Simulation summary

* TiAs2O6F2 (space group P-3m1): SevenNet-0+D3(BJ) (machine-learned potential) conventional cell volume (Z = 1) 161.8 Å³
* BiSc2S (space group C2/m): HSE06 volume of the unit cell 173.8 Å³, number of atoms in the cell 8, volume per atom 21.73 Å³
* PbNiLa4Sb3 (space group Immm): r2SCAN unit cell volume 1154 Å³, number of atoms in the cell 36
* SiSn (space group Pm-3m): r2SCAN+rVV10 cell volume (2 atoms) 41.71 Å³, volume per atom 20.86 Å³
* SnAuNi2 (space group Fm-3m): MACE-MPA-0 (machine-learned potential) conventional cell volume 236.4 Å³, number of formula units Z 4
* pyrite-type manganese ditelluride: LDA cell volume (Z = 4) 246.6 Å³
* InLa3O6 (space group Cmc2_1): HSE06 unit cell volume 654.4 Å³, number of formula units Z 4, volume per atom 16.36 Å³
* W2NiCoP4 (space group P-3m1): PBEsol cell volume (Z = 1) 104.1 Å³
* RbCd2BO3Cl2 (space group R32): r2SCAN+D4 unit cell volume (hexagonal axes) 678.4 Å³, number of formula units Z 3
* MoW3S4Te4 (space group P3m1): PBE+D3(BJ) cell volume V 244.4 Å³, number of formula units Z 1
* AgCsSiC (space group Ama2): r2SCAN+D3(BJ) (remark: doubtful: it relaxed to a cell whose proportions differ from the given one's by over 8%) volume of the conventional unit cell (Z = 4) 556.9 Å³
* CoNa2KF6 (space group Fm-3m): SevenNet-0 (machine-learned potential) unit-cell volume (Z = 4) 642.8 Å³
* BaSrTi2O6 (space group P4/mmm): PET-OMat-S (machine-learned potential) conventional cell volume (10 atoms) 126.9 Å³, volume per atom 12.69 Å³
* Sr2ZnGe2OSe4S2 (space group P-421m): r2SCAN volume of the unit cell (Z = 2) 606.5 Å³
* ZnAu2Y2 (space group Cmmm): rev-vdW-DF2 unit-cell volume 221.9 Å³, number of formula units Z 2
* Ni3Sn-type Ni3Zr: r2SCAN conventional cell volume 102.6 Å³, number of formula units Z 2, volume per atom 12.82 Å³
* Tl2O3 (space group Pnma): r2SCAN unit cell volume (20 atoms) 304.6 Å³, volume per atom 15.23 Å³
* ZrSi5C4Ge2 (space group P3m1): MS1 unit-cell volume (Z = 1) 170.4 Å³, volume per atom 14.20 Å³
* InGaNBi (space group P3m1): HSE12s unit cell volume 92.46 Å³, number of atoms in the cell 4
* Hf3SiO8 (space group Cmmm): PBE unit-cell volume 271.0 Å³, number of formula units Z 2
* stannite InZn2CuS4: r2SCAN conventional cell volume 325.9 Å³, number of formula units Z 2
* MoWN2 (space group Pmm2): PBEsol cell volume 79.88 Å³, number of atoms in the cell 8
* In2IrBa (space group Cmcm): optB86b-vdW conventional cell volume (16 atoms) 409.3 Å³, volume per atom 25.58 Å³
* V4Fe4Ga7 (space group I4/mmm): PBE unit-cell volume 831.0 Å³, number of formula units Z 4
* Pt3Au (space group Cmmm): optB88-vdW unit cell volume 131.0 Å³, number of formula units Z 2, volume per atom 16.37 Å³
* GaCuMg4 (space group I422): vdW-DF-cx cell volume V (Z = 2) 230.0 Å³
* TiBi2Sb (space group Cmc21): r2SCAN unit cell volume (16 atoms) 406.6 Å³, volume per atom 25.41 Å³
* AlFeOs2 (space group P-3m1): r2SCAN volume of the conventional unit cell 54.24 Å³, number of formula units Z 1
* V4AlS8 (space group F-43m): r2SCAN+rVV10 unit cell volume (Z = 4) 900.1 Å³
* Sn2AlGaRh4 (space group Pmmm): HSE12s unit cell volume 119.6 Å³, number of formula units Z 1
* SCl4F2 (space group I-4): r2SCAN+D4 unit cell volume 1340 Å³, number of atoms in the cell 56
* M-fergusonite thulium niobate: r2SCAN cell volume V (Z = 4) 284.4 Å³